{"compound": "Sc5Zn24", "space_group": "I-43m, #217", "method": "r2SCAN meta-GGA", "unit cell volume [Å³]": 897.3, "number of formula units Z": 2}
{"compound": "schiavinatoite (BNbO4)", "method": "r2SCAN+U", "conventional cell volume (Z = 4) [Å³]": 213.1, "volume per atom [Å³]": 8.880}